DFT results

compound & symmetry & system & theory & result \\
\hline
vacancy-ordered double perovskite Rb$_2$TeBr$_6$ & - & holes & HSE06 + spin-orbit coupling & Seebeck coefficient at 600 K (doping 1e+18 per cm³) 731 μV/K; Seebeck coefficient at 600 K (doping 1e+19 per cm³) 532 μV/K; Seebeck coefficient at 600 K (doping 1e+20 per cm³) 333 μV/K; Seebeck coefficient at 600 K (doping 1e+21 per cm³) 128 μV/K \\
La$_2$CuGe$_3$ & #187 & - & r2SCAN meta-GGA & interband ε2 (3 eV) 12; interband ε2 (5 eV) 9.7 \\